Simulation summary

strontium nickel carbide (SrNi₂C₂) (space group No. 127) by r2SCAN -> unit-cell volume (20 atoms) 321.0 Å³, volume per atom 16.05 Å³
cesium manganese fluoride (CsMnF₃) (space group No. 166) by r2SCAN -> volume of the conventional unit cell (hexagonal axes, 60 atoms) 1039 Å³
zinc beryllium sulfide (Zn₂BeS₃) (space group No. 36) by HSE06 -> conventional cell volume 428.9 Å³, number of formula units Z 4
Zn₂PN₃ (space group No. 36) by SCAN -> volume of the conventional unit cell 249.4 Å³, number of formula units Z 4, volume per atom 10.39 Å³
yttrium scandium silicide (YScSi₂) (space group No. 38) by SevenNet-0 (machine-learned potential) -> volume of the conventional unit cell 160.4 Å³, number of formula units Z 2, volume per atom 20.06 Å³
tungsten beryllium boride (W₄BeB₄) (space group No. 63) by PBEsol -> unit cell volume (36 atoms) 356.0 Å³
platinum silver gallium boride (Pt₁₀Ag₇GaB₂) (space group No. 8) by r2SCAN -> volume of the conventional unit cell (Z = 2) 608.4 Å³, volume per atom 15.21 Å³
intermetallic W₄Mo (space group No. 12) by PET-OMAD-S (machine-learned potential) -> unit-cell volume 156.4 Å³, number of formula units Z 2
sodium cobalt sulfide (NaCoS₂) (space group No. 33) by r2SCAN+rVV10 -> unit cell volume (Z = 4) 318.4 Å³
intermetallic Mn₂Fe₃Al₄ (space group No. 12) by r2SCAN -> unit-cell volume 231.7 Å³, number of atoms in the cell 18
Li2Ga (space group P63/mmc) by revPBE -> cell volume V (6 atoms) 102.0 Å³, volume per atom 17.01 Å³
intermetallic Zr₆CuAu₂ (space group No. 189) by r2SCAN -> cell volume 184.6 Å³, number of formula units Z 1
Sc₄GeS₂ (space group No. 141) by r2SCAN -> unit cell volume 552.4 Å³, number of formula units Z 4, volume per atom 19.73 Å³
ordered Cu₂ZnSnSe₀.₅S₁.₅Te₂ (space group No. 8) by PBEsol -> volume of the unit cell (32 atoms) 765.9 Å³, volume per atom 23.94 Å³
tin oxide (SnO₂) (space group No. 180) by RPBE -> unit cell volume (Z = 3) 213.7 Å³
ordered InAs₀.₁₂₅P₀.₂₅Sb₀.₆₂₅ (space group No. 8) by PBEsol -> volume of the conventional unit cell 1004 Å³, number of atoms in the cell 32
barium titanium tin oxide (Ba₂TiSnO₆) (space group No. 225) by r2SCAN -> unit-cell volume (40 atoms) 537.8 Å³
intermetallic TaAu (space group No. 123) by r2SCAN -> cell volume (Z = 1) 34.61 Å³
CuTaPS₅ (space group No. 2) by r2SCAN+rVV10 -> volume of the unit cell (Z = 4) 674.9 Å³
BaSb (space group P-62m) by r2SCAN+rVV10 -> unit cell volume 514.4 Å³, number of formula units Z 6
BOF (space group No. 62) by r2SCAN -> unit cell volume 132.6 Å³, number of atoms in the cell 12, volume per atom 11.05 Å³
tungsten molybdenum oxide (WMo₂O₈) (space group No. 12) by PBEsol -> conventional cell volume (22 atoms) 348.2 Å³, volume per atom 15.83 Å³
chromium nickel sulfide (CrNi₃S₄) (space group No. 215) by MACE-MPA-0 (machine-learned potential) -> unit cell volume (Z = 1) 140.3 Å³
cesium tungsten chloride (Cs₃W₂Cl₉) (space group No. 160) by PBE -> cell volume V (hexagonal axes, Z = 3) 1329 Å³
HfTaCSb (space group No. 186) by HISS+SOC -> unit cell volume 129.8 Å³, number of atoms in the cell 8
TaNb₂AsO₁₀ (space group No. 99) by SevenNet-l3i5 (machine-learned potential) -> cell volume 253.1 Å³, number of atoms in the cell 14
magnesium palladium sulfide (MgPd₅S) (space group No. 123) by r2SCAN -> volume of the conventional unit cell 106.6 Å³, number of atoms in the cell 7
intermetallic Ir₂Rh (space group No. 164) by r2SCAN -> cell volume 42.12 Å³, number of formula units Z 1, volume per atom 14.04 Å³
CsAgH₂I₄ (space group No. 97) by PET-MAD-S 1.6 (machine-learned potential) -> cell volume V (16 atoms) 539.2 Å³
Ba3H5I (space group R3m) by r2SCAN+rVV10 -> unit-cell volume (hexagonal axes) 614.5 Å³, number of atoms in the cell 27
strontium tin oxide (SrSnO₃) (space group No. 63) by rigid-ion Morse (force field) -> conventional cell volume 266.8 Å³, number of atoms in the cell 20, volume per atom 13.34 Å³
VSi₄C₅ (space group No. 156) by PBEsol -> unit cell volume (Z = 1) 105.3 Å³, volume per atom 10.53 Å³